Calculated properties

Ir₃ScLu₂ in P3̄m1 | r²SCAN | unit cell volume (Z = 1): 107.5 Å³ | volume per atom: 17.91 Å³
Sn₂AuAgSe₄ in Fmm2 | r²SCAN+rVV10 | cell volume V: 864.0 Å³ | number of atoms in the cell: 32 | volume per atom: 27.00 Å³
ZnHgCdSe₃ in Cc | r²SCAN | conventional cell volume (24 atoms): 644.2 Å³
Ga3AlN4 in P3m1 | MACE-MPA-0 (machine-learned potential) | volume of the unit cell (8 atoms): 91.54 Å³
VSc₂N₃ in I4/mmm | r²SCAN | cell volume V: 126.6 Å³ | number of formula units Z: 2
Ir₂SrP₂ in P3₂21 | r²SCAN | unit-cell volume: 278.9 Å³ | number of formula units Z: 3
CoNiMn2 in P-6m2 | GGA-PBEsol | cell volume (Z = 2): 81.21 Å³ | volume per atom: 10.15 Å³
SnSi7 in Cm | GFN1-xTB (tight binding) | volume of the conventional unit cell: 367.1 Å³ | number of formula units Z: 2
Ti₂CaPbO₆ in Cmcm | GGA-PBE | cell volume: 480.8 Å³ | number of atoms in the cell: 40
distrontium divanadate in C2/m | HSE | conventional cell volume (Z = 2): 363.1 Å³ | volume per atom: 16.51 Å³
Y2ScInP4 in I-4m2 | r²SCAN | conventional cell volume (Z = 2): 346.4 Å³ | volume per atom: 21.65 Å³
AuTaS3 in Pnma | r²SCAN | cell volume V (Z = 4): 437.2 Å³ | volume per atom: 21.86 Å³
LaNi in Pm-3m | r²SCAN | unit cell volume (Z = 1): 44.04 Å³
V₄SrCs₂O₁₂ in P4/mmm | r²SCAN | cell volume V: 353.8 Å³ | number of formula units Z: 1 | volume per atom: 18.62 Å³
wurtzite AlAs in P63mc | GFN1-xTB (tight binding) | unit cell volume (4 atoms): 86.76 Å³
ZnLa₇ in Fm3̄m | r²SCAN | volume of the unit cell: 1056 Å³ | number of atoms in the cell: 32